Simulation summary

r2SCAN+U ΔSCF, scaled to measurement run on Y2Be2SiO7 [P21], site: Y1 finished: energy of Ce³⁺'s 5d-4f emission = 2.80 eV